First-principles data

At the r2SCAN level, orthorhombic Hf2 Mo1 Sn3 Ta6 (Cccm) shows a magnetic moment of 0.00 μB/formula unit.
According to r2SCAN+U, rhombohedral Co6 Cu7 O14 Sc1 (R-3) has a magnetic moment of 0.00 μB/formula unit.
At the r2SCANh level, trigonal Ca7 Cd1 O48 Te8 Ti8 (P312) shows a magnetic moment of 0.00 μB per formula unit.
According to r2SCAN-L, cubic Pt3 V1 (Pm-3m) has a net magnetic moment of 1.27 μB per formula unit.